* Cu2ZnIn2S5 (Cm): HSE06 with spin–orbit coupling relaxation-time-normalized electrical conductivity of the undoped crystal at 600 K 5.9e-05 ×10¹⁸ per Ω m s, relaxation-time-normalized electrical conductivity of the undoped crystal at 900 K 0.0043 ×10¹⁸ per Ω m s
* CuNbN2 (R-3m): r²SCAN with spin–orbit coupling (remark: The undoped crystal's own electrons and holes change the coefficient by 10 μV/K or more up to 10¹⁸ per cm³ at 600 K and up to 10¹⁹ at 900 K, and the second set's often at heavier doping and lower temperature too. Those values hang on the gap, and on giving electrons and holes the same relaxation time. r2SCAN usually makes a gap too narrow. HSE06 gives these bands a gap of 1.12 eV) undoped electrical conductivity over relaxation time along the a axis at 300 K 0.00059 ×10¹⁸ per Ω m s, undoped electrical conductivity over relaxation time along the a axis at 600 K 0.10 ×10¹⁸ per Ω m s, undoped electrical conductivity over relaxation time along the a axis at 900 K 0.80 ×10¹⁸ per Ω m s, c-axis electrical conductivity per relaxation time σ/τ of the undoped material at 300 K 0.00036 ×10¹⁸ per Ω m s, c-axis electrical conductivity per relaxation time σ/τ of the undoped material at 600 K 0.067 ×10¹⁸ per Ω m s, c-axis electrical conductivity per relaxation time σ/τ of the undoped material at 900 K 0.58 ×10¹⁸ per Ω m s
* ZrTi2N4 (Cmcm): HSE06 with spin–orbit coupling undoped electrical conductivity over relaxation time along the a axis at 300 K 9.9 ×10¹⁸ per Ω m s, undoped electrical conductivity over relaxation time along the a axis at 600 K 12 ×10¹⁸ per Ω m s, undoped electrical conductivity over relaxation time along the a axis at 900 K 15 ×10¹⁸ per Ω m s, σb/τ (undoped, 300 K) 5.2 ×10¹⁸ per Ω m s, σb/τ (undoped, 600 K) 6.7 ×10¹⁸ per Ω m s, σb/τ (undoped, 900 K) 8.9 ×10¹⁸ per Ω m s
* ZnSnAsP (I212121): r²SCAN with spin–orbit coupling (remark: The undoped crystal's own electrons and holes change the coefficient by 10 μV/K or more up to 10¹⁸ per cm³ at 900 K, and the second set's often at heavier doping and lower temperature too. Those values hang on the gap, and on giving electrons and holes the same relaxation time. r2SCAN usually makes a gap too narrow. HSE06 gives these bands a gap of 1.13 eV) relaxation-time-normalized electrical conductivity of the undoped crystal at 600 K 0.0032 ×10¹⁸ per Ω m s, relaxation-time-normalized electrical conductivity of the undoped crystal at 900 K 0.059 ×10¹⁸ per Ω m s
* MgTiNi2Sb2 (I-42d): r²SCAN with spin–orbit coupling (remark: The undoped crystal's own electrons and holes change the coefficient by 10 μV/K or more up to 10¹⁹ per cm³ at 600 K and up to 10²⁰ at 900 K, and the second set's often at heavier doping and lower temperature too. Those values hang on the gap, and on giving electrons and holes the same relaxation time. HSE06 gives these bands a gap of 0.54 eV) relaxation-time-normalized electrical conductivity of the undoped crystal at 300 K 0.00050 ×10¹⁸ per Ω m s, relaxation-time-normalized electrical conductivity of the undoped crystal at 600 K 0.11 ×10¹⁸ per Ω m s, relaxation-time-normalized electrical conductivity of the undoped crystal at 900 K 0.96 ×10¹⁸ per Ω m s
* BaCaSn (Pnma): HSE06 with spin–orbit coupling c-axis electrical conductivity per relaxation time σ/τ of the undoped material at 300 K 1.5e-05 ×10¹⁸ per Ω m s, c-axis electrical conductivity per relaxation time σ/τ of the undoped material at 600 K 0.011 ×10¹⁸ per Ω m s, c-axis electrical conductivity per relaxation time σ/τ of the undoped material at 900 K 0.12 ×10¹⁸ per Ω m s
* Nb3S5 (P1): r²SCAN with spin–orbit coupling (remark: The undoped crystal's own electrons and holes change the coefficient by 10 μV/K or more up to 10²⁰ per cm³ at 300 K, up to 10²⁰ at 600 K and up to 10²¹ at 900 K, and the second set's often at heavier doping and lower temperature too. Those values hang on the overlap, and on giving electrons and holes the same relaxation time. r2SCAN can close a real gap. HSE06 gives these bands no gap) intrinsic conductivity per relaxation time σ/τ at 300 K along the least conductive axis 3.7 ×10¹⁸ per Ω m s, intrinsic conductivity per relaxation time σ/τ at 600 K along the least conductive axis 5.7 ×10¹⁸ per Ω m s, intrinsic conductivity per relaxation time σ/τ at 900 K along the least conductive axis 7.3 ×10¹⁸ per Ω m s
* AgCuHgGeSe4 (I-4): r²SCAN with spin–orbit coupling (remark: The undoped crystal's own electrons and holes change the coefficient by 10 μV/K or more up to 10¹⁹ per cm³ at 300 K, up to 10²⁰ at 600 K and up to 10²⁰ at 900 K, and the second set's often at heavier doping and lower temperature too. Those values, of which some even have their sign reversed, hang on the gap, and on giving electrons and holes the same relaxation time. r2SCAN can close a real gap) relaxation-time-normalized electrical conductivity of the undoped crystal at 300 K 0.68 ×10¹⁸ per Ω m s, relaxation-time-normalized electrical conductivity of the undoped crystal at 600 K 2.0 ×10¹⁸ per Ω m s, relaxation-time-normalized electrical conductivity of the undoped crystal at 900 K 4.1 ×10¹⁸ per Ω m s